Simulation summary

Tl3Sc2InTe6 (space group C2/m)
functional: r2SCAN+rVV10
calculated band gap with spin-orbit coupling: 0.00 eV

FeCo4Ir (space group No. 123)
functional: r2SCAN
formation energy: -0.05 eV/atom

VSi2C3 (space group No. 8)
functional: SevenNet-l3i5 (machine-learned potential)
formation energy: -0.06 eV/atom

MoCr2PtN (space group P4/mmm)
functional: r2SCAN
unscreened plasma energy of free electrons: 4.69 eV
least unscreened plasma energy over polarisations: 4.54 eV
lowest plasmon: 12.28 eV
plasmonic quality −ε1/ε2 at 633 nm: 0.06
sunlight absorbed by an opaque piece: 41 %
daylight through a 10 nm film: 22 %

CsIr2As2 (space group I4/mmm)
functional: r2SCAN
unscreened plasma energy of free electrons: 3.30 eV
least unscreened plasma energy over polarisations: 1.60 eV
lowest plasmon: 22.19 eV
sunlight absorbed by an opaque piece: 64 %
daylight through a 10 nm film: 38 %
width of hyperbolic range: 0.24 eV

Zr2Mo (space group No. 227)
functional: r2SCAN
permittivity at 633 nm (ε1): -9.0
permittivity at 633 nm (ε2): 33

Ca2Ge4AsP3 (space group No. 6), shear strain of +4.5% between the [010] and [001] directions
functional: HSE06
density of states within about 0.2 eV of the Fermi level: 0.050 states/eV per atom

Hf2NbTe2 (space group No. 139), isolated sheet, 3-layer slab
functional: rev-vdW-DF2
remark: doubtful
cleavage energy: 0.48 J/m2

NaPbMgCl6 (space group No. 163)
functional: r2SCAN+rVV10
magnetic moment: 0.11 μB/atom

Cu2CdGeTe2S2 (space group No. 5)
functional: HSE06 with spin–orbit coupling
undoped Seebeck coefficient (best conducting, 600 K): -344 μV/K
undoped Seebeck coefficient (best conducting, 900 K): -297 μV/K
undoped Seebeck coefficient (second, 600 K): -476 μV/K
undoped Seebeck coefficient (second, 900 K): -265 μV/K
undoped Seebeck coefficient (third, 600 K): -620 μV/K
undoped Seebeck coefficient (third, 900 K): -384 μV/K

Chevrel-phase PrMo6S8
functional: r2SCAN
absorption of a small sphere in water (400 to 700 nm): 7.5 μm²/μm³
absorption of a small sphere in water (700 to 1350 nm): 1.2 μm²/μm³

PdCu4Ag (space group F-43m)
functional: r2SCAN
mean Bader charge (Pd): -0.24 e
mean Bader charge (Cu): 0.05 e
mean Bader charge (Ag): 0.06 e